First-principles data

- LaCuSe2 (space group P2/m): r2SCAN+rVV10 centre of gravity of the occupied Se 4p states with respect to the top of the valence band -2.63 eV
- AgSbS2 (silver antimony sulfide) (space group P2/c): DFT-r2SCAN centre of gravity of the occupied S 3p states with respect to the top of the valence band -3.20 eV
- Na2TlAgCl6 (space group R3): r2SCAN+rVV10 centre of gravity of the occupied Cl 3p states with respect to the top of the valence band -2.28 eV